Compound & Space group & Functional & Spin polarisation of current [%] \\
\hline
rhombohedral Ca₄IrO₆ & R3̄c & DFT-r2SCAN & -100 \\
rhombohedral Ag₄InF₈ & R3̄m & DFT-r2SCAN & -100 \\
orthorhombic BaEuMgSb₂ & Cmc2₁ & r²SCAN+rVV10 & 77 \\
Rb3Mn2Br8 & R-3m & r²SCAN+U+rVV10 & 100 \\